compound & space group & theory & reflectivity (450 nm) [%] & reflectivity (550 nm) [%] & reflectivity (633 nm) [%] & reflectivity (650 nm) [%] \\
\hline
rhombohedral AsBa$_2$PPt$_6$ & R-3m & r²SCAN & 46 & 48 & 50 & 50 \\
orthorhombic Ag$_2$AuBa$_2$ & Amm2 & r²SCAN & 44 & 53 & 59 & 59 \\
monoclinic platinum monogermanide & C2/m & r²SCAN & 54 & 55 & 58 & 59 \\
tetragonal BaGeMg & P4/nmm & r²SCAN & 46 & 51 & 50 & 50 \\
Hf2Pt9Ga & P4/mmm & r²SCAN & 59 & 57 & 58 & 58 \\
monoclinic Ni$_3$Pt & C2/m & r²SCAN & 65 & 68 & 70 & 70 \\
trigonal Au$_4$Ba$_3$Mg$_2$Zn$_2$ & P-3m1 & r²SCAN & 65 & 61 & 64 & 65 \\
PaPt6In & P4/mmm & r²SCAN & 59 & 57 & 57 & 57 \\
rhombohedral BaLa$_2$Ru & R3m & r²SCAN & 51 & 52 & 50 & 50 \\
Zr2V3Rh & R-3m & r²SCAN & 55 & 64 & 66 & 67 \\
tetragonal P$_2$ScY$_2$ & P4/mbm & r²SCAN & 38 & 38 & 39 & 38 \\
hexagonal CuTiZn & P-6m2 & r²SCAN & 57 & 64 & 64 & 65 \\